Task: estimate the r²SCAN+SOC result for MoSi2-type AlAu2 [I4/mmm].
Answer: volume of the conventional unit cell (Z = 2) 97.59 Å³ and volume per atom 16.26 Å³

Q: What does r²SCAN give for SnGaIO6 [P312]?
A: The unit cell volume is 121.3 Å³, the number of atoms in the cell is 9 and the volume per atom is 13.48 Å³.

Task: estimate the PET-MAD-S 1.6 (machine-learned potential) result for Al3GaN4 [P3m1].
Answer: unit-cell volume 85.27 Å³ and number of formula units Z 1

Q: What does r²SCAN give for Ag2F5 [C2/c] (remark: doubtful: it relaxed to a cell whose proportions differ from the given one's by over 8%)?
A: The unit cell volume is 403.2 Å³ and the number of atoms in the cell is 28.

Task: estimate the GGA-PBEsol result for MAX-phase V2CGe.
Answer: volume of the conventional unit cell (Z = 2) 92.24 Å³

Q: What does MACE-MPA-0 (machine-learned potential) give for Ni4PtSc5 [P4/mmm]?
A: The unit cell volume is 163.8 Å³ and the number of atoms in the cell is 10.

Q: What does PET-OMat-S (machine-learned potential) give for SnHgCu2S4 [Aem2]?
A: The unit cell volume is 708.8 Å³ and the number of formula units Z is 4.

Q: What does SevenNet-l3i5 (machine-learned potential) give for silver sulfide [Cmcm]?
A: The unit cell volume (12 atoms) is 268.5 Å³.

Q: What does GGA-PBEsol give for CoTi2 [I4/mcm]?
A: The cell volume V (12 atoms) is 172.1 Å³.

Task: estimate the r²SCAN+D3(BJ) result for Pd4Te3SeBr8 [Cm].
Answer: unit cell volume (32 atoms) 831.3 Å³

Task: estimate the r²SCAN+U result for Co3Ba4IO12 [Im-3].
Answer: cell volume (40 atoms) 540.4 Å³

Q: What does PET-MAD-S 1.6 (machine-learned potential) give for BiSnInMg [P4mm]?
A: The unit-cell volume is 106.1 Å³ and the number of atoms in the cell is 4.

Q: What does PBE+U give for CaLaCoO4 [P212121]?
A: The cell volume V (Z = 4) is 418.3 Å³.

Q: What does GGA-PBEsol give for Ta2Cr [P4/nmm]?
A: The volume of the unit cell is 93.33 Å³ and the number of atoms in the cell is 6.

Task: estimate the PET-OMat-S (machine-learned potential) result for GaIn2Sb3 [Imm2].
Answer: unit cell volume (12 atoms) 411.2 Å³

Task: estimate the vdW-DF-cx result for indium phosphide.
Answer: unit cell volume (8 atoms) 208.9 Å³

Task: estimate the GGA-PBEsol result for γ-TiCu [P4/nmm].
Answer: unit cell volume (4 atoms) 55.30 Å³ and volume per atom 13.83 Å³

Task: estimate the r²SCAN+U result for TaMnLi4O6 [C2].
Answer: conventional cell volume 221.3 Å³ and number of atoms in the cell 24

Task: estimate the GGA-PBEsol result for VMn2O4 [C2/m] (remark: not the ground state).
Answer: unit-cell volume (14 atoms) 164.7 Å³

Q: What does rev-vdW-DF2 give for beryllium acetylide [P42/mnm]?
A: The unit cell volume is 57.06 Å³, the number of atoms in the cell is 6 and the volume per atom is 9.510 Å³.

Task: estimate the r²SCAN result for RbMgBiCl6 [P312].
Answer: volume of the conventional unit cell (Z = 1) 291.5 Å³

Q: What does GGA-PBEsol give for hafnium germanate [P21212]?
A: The unit cell volume (Z = 2) is 127.6 Å³.

Task: estimate the r²SCAN+U result for V3AgBa5O12 [P63/m].
Answer: unit cell volume (Z = 2) 767.3 Å³ and volume per atom 18.27 Å³

Task: estimate the r²SCAN result for InCu6 [P3m1].
Answer: conventional cell volume 1005 Å³, number of atoms in the cell 77 and volume per atom 13.05 Å³